{"compound": "ScNb4C4 (310)", "space_group": "I4/m", "system": "outermost layer Nb, subsurface ScNb2C4", "method": "r²SCAN", "outward shift δz of outer Nb atoms with respect to mid-slab [angstrom]": -0.26}
{"compound": "Nb5MoSn2 (100)", "space_group": "P-4m2", "system": "outermost layer half a layer of NbMoSn, subsurface Nb", "method": "r²SCAN", "outward shift δz of outer Nb atoms with respect to mid-slab [angstrom]": -0.31, "outward shift δz of outer Mo atoms with respect to mid-slab [angstrom]": -0.35, "outward shift δz of outer Sn atoms with respect to mid-slab [angstrom]": 0.04}